DFT results

Boltzmann equation in the hybrid HSE06 predicts that Mg$_2$InPN$_4$ [Pmn2$_1$] (temperature: 300) has an orientationally averaged κ$_{ph}$ at T = 300 K from the BTE with HSE06 force constants of 31.03 W m-1 K-1, a LTC in the most thermally resistive direction at 300 K from the phonon Boltzmann equation at the HSE06 level of 25.86 W m-1 K-1, a max/min LTC anisotropy at 300 K (DFT-HSE06 + BTE) of 1.34, a phonon ⟨Γ/ω⟩ at 300 K (HSE06, BTE) of 0.57 % and a ratio of coherences' conductivity κ$_C$ to total lattice thermal conductivity at 300 K (Boltzmann equation, HSE06) of 0.57 %.
Boltzmann equation in the hybrid HSE06 gives TaVO$_4$ [I4$_1$md] (temperature: 300) (remark: without scattering by spins) an orientationally averaged κ$_{ph}$ at T = 300 K from the BTE with HSE06 force constants of 12.66 W m-1 K-1, a LTC in the most thermally resistive direction at 300 K from the phonon Boltzmann equation at the HSE06 level of 12.22 W m-1 K-1 and a max/min LTC anisotropy at 300 K (DFT-HSE06 + BTE) of 1.05.
Boltzmann equation in the hybrid HSE06 predicts that CuIn$_2$AsTe$_2$ [I-4m2] (temperature: 300) has an orientationally averaged κ$_{ph}$ at T = 300 K from the BTE with HSE06 force constants of 8.04 W m-1 K-1, a LTC in the most thermally resistive direction at 300 K from the phonon Boltzmann equation at the HSE06 level of 5.93 W m-1 K-1, a max/min LTC anisotropy at 300 K (DFT-HSE06 + BTE) of 1.53 and a phonon ⟨Γ/ω⟩ at 300 K (HSE06, BTE) of 1.36 %.
In the lab, LaAlO3 (R-3c) shows a thermal conductivity of 0.32 W/(cm K) (single crystal, substrate at superconducting YBCO bolometer operating temperature). Boltzmann equation in the hybrid HSE06 predicts that rhombohedral lanthanum aluminum oxide [R-3c] (temperature: 300, grain: 20) has an orientationally averaged κ$_{ph}$ at T = 300 K from the BTE with HSE06 force constants of 9.09 W m-1 K-1, a LTC in the most thermally resistive direction at 300 K from the phonon Boltzmann equation at the HSE06 level of 8.33 W m-1 K-1, a max/min LTC anisotropy at 300 K (DFT-HSE06 + BTE) of 1.27, a phonon ⟨Γ/ω⟩ at 300 K (HSE06, BTE) of 2.18 %, a ratio of coherences' conductivity κ$_C$ to total lattice thermal conductivity at 300 K (Boltzmann equation, HSE06) of 7.89 % and an average lattice thermal conductivity at 300 K for a grain size of 20 nm (HSE06) of 6.1 W m-1 K-1.
Boltzmann equation in the hybrid HSE06 gives zinc-blende magnesium selenide [F-43m] (temperature: 300) an orientationally averaged κ$_{ph}$ at T = 300 K from the BTE with HSE06 force constants of 25.49 W m-1 K-1, a LTC in the most thermally resistive direction at 300 K from the phonon Boltzmann equation at the HSE06 level of 25.49 W m-1 K-1, a max/min LTC anisotropy at 300 K (DFT-HSE06 + BTE) of 1.00, a phonon ⟨Γ/ω⟩ at 300 K (HSE06, BTE) of 0.78 % and a ratio of coherences' conductivity κ$_C$ to total lattice thermal conductivity at 300 K (Boltzmann equation, HSE06) of 0.68 %.
Boltzmann equation in the hybrid HSE06 predicts that LaCrTeO$_6$ [P-31c] (temperature: 300) (remark: without scattering by spins) has an orientationally averaged κ$_{ph}$ at T = 300 K from the BTE with HSE06 force constants of 8.33 W m-1 K-1, a LTC in the most thermally resistive direction at 300 K from the phonon Boltzmann equation at the HSE06 level of 6.55 W m-1 K-1 and a max/min LTC anisotropy at 300 K (DFT-HSE06 + BTE) of 1.41.
Boltzmann equation in the hybrid HSE06 gives Ho$_2$CdTe$_4$ [Fd-3m] (temperature: 300) an orientationally averaged κ$_{ph}$ at T = 300 K from the BTE with HSE06 force constants of 2.08 W m-1 K-1, a LTC in the most thermally resistive direction at 300 K from the phonon Boltzmann equation at the HSE06 level of 2.08 W m-1 K-1, a max/min LTC anisotropy at 300 K (DFT-HSE06 + BTE) of 1.00 and a phonon ⟨Γ/ω⟩ at 300 K (HSE06, BTE) of 2.02 %.